Computed values

SnNi4Mn3 (space group R-3m) by r²SCAN => magnetic moment per atom 0.0 Bohr magnetons per atom
hexagonal Mn3Ge (space group P6_3/mmc), +2.4% biaxial strain in the (0001) plane, other dimensions held by LDA+SOC => magnetic moment per atom 2.2 Bohr magnetons per atom; vs observed: unstrained Mn3Ge (D0_22, I4/mmm): saturation moment per atom = 0.23 μB (298 K, composition Mn3.4Ge)
Ni12U2P7 (space group P-6) by r²SCAN => magnetic moment per atom 0.0 Bohr magnetons per atom
YFe2In (space group Pmma) by r²SCAN => magnetic moment per atom 1.1 Bohr magnetons per atom